First-principles data

Formula  Space group  Method  Remark  Result
NiP (nickel monophosphide)  Cmc21  r2SCAN meta-GGA  -  elastic constant (C11) 251 GPa; elastic constant (C12) 144 GPa; elastic constant (C13) 115 GPa; elastic constant (C22) 285 GPa; elastic constant (C23) 114 GPa; elastic constant (C33) 277 GPa
DyIr2Si2  I4/mmm  r2SCAN meta-GGA  -  elastic constant (C11) 338 GPa; elastic constant (C12) 150 GPa; elastic constant (C13) 107 GPa; elastic constant (C33) 321 GPa; elastic constant (C44) 109 GPa; elastic constant (C66) 157 GPa
NaZnPO4  P21/c  r2SCAN meta-GGA  -  elastic constant (C44) 29.5 GPa; elastic constant (C55) 23.6 GPa; elastic constant (C66) 18.1 GPa; elastic constant (C15) -5.3 GPa; elastic constant (C25) 3.9 GPa; elastic constant (C35) -0.5 GPa
BaTe6  P21/m  r2SCAN+rVV10  elastically unstable  elastic constant (C11) 51.9 GPa; elastic constant (C12) 16.1 GPa; elastic constant (C13) 9.9 GPa; elastic constant (C22) 74.3 GPa; elastic constant (C23) 19.3 GPa; elastic constant (C33) 14.3 GPa